DFT results

Calculations on Cd2SeS (I-42d, no. 122) with DD-r²SCANH with spin-orbit coupling yield an Eg^dir − Eg (DD-r2SCANH) of 0.00 eV.